First-principles data

Formula; Space group; Theory; Valence-band separation Ev1 − Ev2 within the VBM spin channel [eV]; Energy spacing ΔE between the α- and β-spin valence-band tops [eV]
Rb2U3PuO12; R-3m, #166; r2SCAN; 0.22; 1.16